With r²SCAN, we obtain for CaYB$_{12}$ in P4/mmm, tetragonal an energy above hull of 0.0 meV/atom, a cohesive energy of 6.23 eV/atom, a states at Fermi level of 0.07 per eV per atom, an unenhanced Sommerfeld coefficient of 2.4 mJ/(mol K²) and a density of 3.10 g/cm³.
Calculations on Mo$_{8}$Cr in I4/mmm, tetragonal with r²SCAN yield an energy above hull of 63 meV/atom, a cohesive energy of 5.33 eV/atom, a states at Fermi level of 0.45 per eV per atom, an unenhanced Sommerfeld coefficient of 9.63 mJ/(mol K²) and a density of 9.90 g/cm³.
With r²SCAN, we obtain for ZnScGaO4 in R3m an isochoric heat capacity (50 K) of 16.1 J/(mol K), an isochoric heat capacity (100 K) of 49.7 J/(mol K), an isochoric heat capacity (200 K) of 104.3 J/(mol K), an isochoric heat capacity (298 K) of 133.7 J/(mol K), an isochoric heat capacity (600 K) of 162.4 J/(mol K) and an isochoric heat capacity (1000 K) of 170.1 J/(mol K).
With PBEsol+DMFT, we obtain for CsVS$_{2}$ in C2/c, monoclinic (-2% [010] uniaxial strain) an electronic heat capacity coefficient γ of 29.844 mJ/(mol K²).
With r²SCAN, we obtain for TiNb$_{2}$Pd in P4mm, tetragonal an energy above hull of 63 meV/atom, a cohesive energy of 5.63 eV/atom, a states at Fermi level of 0.78 per eV per atom, an unenhanced Sommerfeld coefficient of 7.40 mJ/(mol K²) and a density of 8.37 g/cm³.
Calculations on PdPt15Zn4 in P4/mmm with r²SCAN yield an energy above hull of 0.0 meV/atom, a cohesive energy of 5.07 eV/atom, a states at Fermi level of 0.80 per eV per atom, an unenhanced Sommerfeld coefficient of 37.6 mJ/(mol K²), a density of 18.43 g/cm³ and a formation energy with spin-orbit coupling of -0.287 eV/atom.
Calculations on Ni$_{4}$BP in P4/mmm, tetragonal with r²SCAN yield an energy above hull of 58 meV/atom, a cohesive energy of 5.07 eV/atom, a states at Fermi level of 0.49 per eV per atom, an unenhanced Sommerfeld coefficient of 6.90 mJ/(mol K²) and a density of 7.29 g/cm³.
Calculations on MgAgIn2 in I4/mmm with r²SCAN yield an energy above hull of 24 meV/atom, a cohesive energy of 2.44 eV/atom, a states at Fermi level of 0.30 per eV per atom, an unenhanced Sommerfeld coefficient of 2.88 mJ/(mol K²) and a density of 6.96 g/cm³.
With r²SCAN+rVV10, we obtain for AgAlP$_{2}$Se$_{6}$ in C2, monoclinic a vibrational entropy (50 K) of 54 J/(mol K), a vibrational entropy (100 K) of 137 J/(mol K), a vibrational entropy (200 K) of 263 J/(mol K), a vibrational entropy (298 K) of 350 J/(mol K), a vibrational entropy (600 K) of 516 J/(mol K) and a vibrational entropy (1000 K) of 641 J/(mol K).
With r²SCAN, we obtain for VPt in P4/mmm a vibrational entropy (50 K) of 5.2 J/(mol K), a vibrational entropy (100 K) of 20.0 J/(mol K), a vibrational entropy (200 K) of 46.4 J/(mol K), a vibrational entropy (298 K) of 64.4 J/(mol K), a vibrational entropy (600 K) of 98.2 J/(mol K) and a vibrational entropy (1000 K) of 123.4 J/(mol K).
Calculations on the (110) surface of Ti$_{2}$V$_{2}$Mn in I4/mmm, tetragonal (6.4 Å thick film) with PBEsol+DMFT yield an electronic heat capacity coefficient γ of 50.35 mJ/(mol K²).
With r²SCAN, we obtain for NiCr$_{5}$S$_{8}$ in P2/m, monoclinic an energy above hull of 13 meV/atom, a cohesive energy of 4.22 eV/atom, a states at Fermi level of 0.21 per eV per atom, an unenhanced Sommerfeld coefficient of 6.9 mJ/(mol K²) and a density of 4.09 g/cm³.
Calculations on CaCuO$_{2}$ in Cmmm, orthorhombic with r²SCAN yield an energy above hull of 102 meV/atom, a cohesive energy of 4.82 eV/atom, a states at Fermi level of 0.11 per eV per atom, an unenhanced Sommerfeld coefficient of 1.08 mJ/(mol K²) and a density of 4.69 g/cm³.
Calculations on Zr11Os4 in Fm-3m with r²SCAN yield an energy above hull of 6 meV/atom, a cohesive energy of 6.67 eV/atom, a states at Fermi level of 0.80 per eV per atom, an unenhanced Sommerfeld coefficient of 28.3 mJ/(mol K²), a density of 9.58 g/cm³ and a formation energy with spin-orbit coupling of -0.326 eV/atom.
Calculations on LaAuAl5 in P4/mmm with r²SCAN yield an energy above hull of 185 meV/atom, a cohesive energy of 3.95 eV/atom, a states at Fermi level of 0.28 per eV per atom, an unenhanced Sommerfeld coefficient of 4.69 mJ/(mol K²), a density of 5.56 g/cm³ and a formation energy with spin-orbit coupling of -0.347 eV/atom.
With PBEsol+DMFT, we obtain for TiWC in Pmn21 an electronic heat capacity coefficient γ of 1.263 mJ/(mol K²).
With r²SCAN, we obtain for Sr3Cu2Sn7 in Cmmm an energy above hull of 46 meV/atom, a cohesive energy of 3.42 eV/atom, a states at Fermi level of 0.36 per eV per atom, an unenhanced Sommerfeld coefficient of 10.2 mJ/(mol K²), a density of 6.36 g/cm³ and a formation energy with spin-orbit coupling of -0.416 eV/atom.
With r²SCAN, we obtain for Ti$_{4}$PdBi in C2/m, monoclinic an energy above hull of 98 meV/atom, a cohesive energy of 4.44 eV/atom, a states at Fermi level of 0.87 per eV per atom, an unenhanced Sommerfeld coefficient of 12.30 mJ/(mol K²), a density of 7.91 g/cm³ and a formation energy with spin-orbit coupling of -0.234 eV/atom.
With PBEsol+DMFT, we obtain for Ti$_{2}$InN MAX phase an electronic heat capacity coefficient γ of 6.832 mJ/(mol K²).
Calculations on La3FeSiS7 in P63 with r²SCAN yield an isochoric heat capacity (50 K) of 80 J/(mol K), an isochoric heat capacity (100 K) of 170 J/(mol K), an isochoric heat capacity (200 K) of 246 J/(mol K), an isochoric heat capacity (298 K) of 271 J/(mol K), an isochoric heat capacity (600 K) of 292 J/(mol K) and an isochoric heat capacity (1000 K) of 296 J/(mol K).
Calculations on ZrTi2WC4 in C2/m with PBEsol+DMFT yield an electronic heat capacity coefficient γ of 5.920 mJ/(mol K²).
Calculations on Pd$_{8}$As$_{2}$Se in C2/m, monoclinic with r²SCAN yield an energy above hull of 46 meV/atom, a cohesive energy of 4.03 eV/atom, a states at Fermi level of 0.53 per eV per atom, an unenhanced Sommerfeld coefficient of 13.8 mJ/(mol K²) and a density of 10.39 g/cm³.
Calculations on Ba$_{2}$Ca$_{6}$Rh in Fm$\bar{3}$m, cubic with r²SCAN yield an energy above hull of 11 meV/atom, a cohesive energy of 2.58 eV/atom, a states at Fermi level of 1.05 per eV per atom, an unenhanced Sommerfeld coefficient of 22.23 mJ/(mol K²) and a density of 2.64 g/cm³.
With a learned potential, quasi-harmonic to first order, at constant pressure, without any electrons' part, on a structure that the potential relaxed and DFT didn't, we obtain for antiperovskite Sc3InN in Pm-3m a heat capacity at constant pressure at 300 K by a learned potential of 109.5 J/(mol K).
Calculations on ZrTiAs in Pnma, orthorhombic with r²SCAN yield an energy above hull of 0.0 meV/atom, a cohesive energy of 5.51 eV/atom, a states at Fermi level of 0.63 per eV per atom, an unenhanced Sommerfeld coefficient of 4.44 mJ/(mol K²) and a density of 6.68 g/cm³.
With r²SCAN, we obtain for Pd$_{5}$Cu$_{2}$Ag$_{5}$ in C2/m, monoclinic an energy above hull of 43 meV/atom, a cohesive energy of 3.60 eV/atom, a states at Fermi level of 0.32 per eV per atom, an unenhanced Sommerfeld coefficient of 9.1 mJ/(mol K²) and a density of 10.82 g/cm³.
Calculations on a-Co$_{7}$Ga$_{2}$B with r²SCAN (remark: a learned potential made the glass; some cells are partly ordered) yield a vibrational entropy at 300 K of 3.45 k_B per atom and a zero-point energy of 40.8 meV/atom.
Calculations on YHfAg6 in Pmm2 with r²SCAN yield an energy above hull of 54 meV/atom, a cohesive energy of 3.57 eV/atom, a states at Fermi level of 0.45 per eV per atom, an unenhanced Sommerfeld coefficient of 8.40 mJ/(mol K²), a density of 10.01 g/cm³ and a formation energy with spin-orbit coupling of -0.114 eV/atom.
Calculations on CuIn3Sn in C2/m with r²SCAN yield an energy above hull of 92 meV/atom, a cohesive energy of 2.83 eV/atom, a states at Fermi level of 0.36 per eV per atom, an unenhanced Sommerfeld coefficient of 4.30 mJ/(mol K²), a density of 7.47 g/cm³ and a formation energy with spin-orbit coupling of 0.045 eV/atom.
With r²SCAN, we obtain for a-WCuP (atomic ratio W:Cu:P = 56:39:5) (remark: a learned potential made the glass; some cells are partly ordered) a vibrational entropy at 300 K of 4.31 k_B per atom and a zero-point energy of 29.1 meV/atom.
With PET-OMAD-S (machine-learned potential), we obtain for BaSrAg$_{2}$As$_{2}$ in P$\bar{3}$m1, trigonal a lowest optical phonon at the zone centre (negative if imaginary) of 59.17 cm⁻¹, a mean linear thermal expansion coefficient at 300 K of 16.92 10⁻⁶/K, a thermal expansion coefficient across the c axis at 300 K of 11.48 10⁻⁶/K, a thermal expansion coefficient along the c axis at 300 K of 27.81 10⁻⁶/K, a mean Grüneisen parameter at 300 K of 1.534 and a heat capacity at constant pressure at 300 K of 149.22 J/(mol K).
Calculations on AgCrTiS4 in I212121 with r²SCAN yield an isochoric heat capacity (50 K) of 37.8 J/(mol K), an isochoric heat capacity (100 K) of 87.5 J/(mol K), an isochoric heat capacity (200 K) of 140.0 J/(mol K), an isochoric heat capacity (298 K) of 156.8 J/(mol K), an isochoric heat capacity (600 K) of 170.1 J/(mol K) and an isochoric heat capacity (1000 K) of 172.9 J/(mol K).